DFT results

According to r2SCAN, MgCd3S3Se in Cm has a cell volume (16 atoms) of 408.3 Å³.